DFT results

Calculations on SnIrRuSc [#216] with r²SCAN yield a Fermi-level DOS including spin-orbit effects of 0.10 per eV per atom.
Calculations on Ag on the Zn site (Ag_Zn) in ordered Mg0.5Zn0.5SiAs2 [#82] with the study of a defect (r²SCAN, along one configuration coordinate) yield a FWHM of the defect emission band at room temperature of 0.18 eV.
With r²SCAN, we obtain for Eu4CaF10 [#71] a splitting between the top valence band and the next same-spin band of 0.00 eV.
With optB88-vdW, we obtain for NaYbS2 [R-3m] a formation enthalpy of -1.73 eV atom⁻¹.
Calculations on ZrLi4S4 [#12] with r²SCAN shifted to the HSE06 gap yield a calculated onset energy in excess of the band gap E_g of 0.05 eV, an E_onset (direct absorption, α = 10/μm) of 3.35 eV, a direct optical absorption coefficient α at λ = 589 nm of 0.37 per μm and a η_max of an ideal 0.5 μm thick solar cell (direct transitions only) of 18.8 %.
Calculations on monolayer TiS3 on VS2 with r²SCAN+rVV10 yield a rigid work of separation of 0.309 J/m2, a monolayer–substrate separation of 3.29 angstrom, a contact work function of 5.67 eV and a vacuum-level shift ΔE_vac upon sheet adsorption of -0.139 eV.
Calculations on Cu3PtCa2Ge4 [#115] with r²SCAN yield a 11 component of the elastic stiffness tensor in Voigt notation of 130 GPa, a 12 component of the elastic stiffness tensor in Voigt notation of 52.6 GPa, a 13 component of the elastic stiffness tensor in Voigt notation of 82.5 GPa, a 33 component of the elastic stiffness tensor in Voigt notation of 147 GPa, a 44 component of the elastic stiffness tensor in Voigt notation of 28.0 GPa and a 66 component of the elastic stiffness tensor in Voigt notation of 26.2 GPa.
Calculations on BeCdTe2 [#8] with r²SCAN+rVV10 yield an energy above hull (E_hull) of 38 meV atom⁻¹, a cohesive energy E_c of 3.01 eV atom⁻¹, a volumetric mass density of 5.61 g cm⁻³ and an energy of formation including the spin-orbit interaction of -0.441 eV atom⁻¹.
With r²SCAN+U, we obtain for FeZnBa2O6 [#225] a number of 2p electrons per oxygen atom in filled states of 5.1 and an occupied O 2p band center relative to the Fermi level of -1.97 eV.
Calculations on Cs5RbO [Immm] with r²SCAN+rVV10 (remark: the magnetic order is undecided) yield a maximum local magnetic moment of 0.06 μ_B and a magnetisation μ_0M of 0.00 T.
Calculations on NaLaTi2O6 [Pmn21] with r²SCAN shifted to the HSE06 gap yield a real part of the refractive index for E ∥ a at 589 nm of 2.35, a refractive index along the b axis at 589 nm of 2.35 and a refractive index n_c at 589 nm of 2.33.
Calculations on Pt2TiAl [C2/m] with r²SCAN yield a D(E_F) of 0.35 per eV per atom.
With r²SCAN, we obtain for Y2C3N6 [#12] (300 K) a frequency at 50% cumulative lattice thermal conductivity of 79 cm⁻¹ and a frequency at 90% cumulative lattice thermal conductivity of 192 cm⁻¹.
Calculations on antisite S on the B sublattice (S_B) in NaBS2 [#167] (in the growth environment that most promotes this defect) with r²SCAN with HSE06 band edges yield a midgap formation energy of 1.20 eV.
Calculations on ordered Cd0.5Zn0.5O [#33] with r²SCAN yield a V/N of 13.8 A^3/atom.
With r²SCAN, we obtain for YbB2O4Cl [P-1] a depth of the other spin channel's band edge below the valence band maximum of 0.06 eV and a conduction band edge splitting ΔE_c between spin channels of 5.51 eV.